Simulation summary

K2RbBiCl6 (Fm-3m)
functional: PET-MAD-S 1.6 (machine-learned potential)
conventional cell volume: 1513 Å³
number of formula units Z: 4

InBr2I (P63/mmc)
functional: AM05
volume of the unit cell: 391.1 Å³
number of formula units Z: 2

OsIrSe4 (P2/m)
functional: DFT (LDA)
conventional cell volume: 118.1 Å³
number of formula units Z: 1

IrNiGeSi (Pm)
functional: DFT (PBE)
volume of the conventional unit cell (Z = 2): 115.2 Å³
volume per atom: 14.39 Å³